| Compound | Symmetry | Method | Result |
|---|---|---|---|
| PdAu₃N | Pm3̄m | OFR2 | volume of the unit cell 77.36 Å³; number of atoms in the cell 5; volume per atom 15.47 Å³ |
| Ga8WO12Se2 | Pm | HSE06+D3 | unit cell volume 535.0 Å³; number of formula units Z 2; volume per atom 11.63 Å³ |
| GeBi₂S₂Te₂ | I4̄m2 | r²SCAN | cell volume V 418.5 Å³; number of atoms in the cell 14 |
| Cu3Au-type TiZn₃ | - | PBE | unit cell volume (4 atoms) 60.40 Å³ |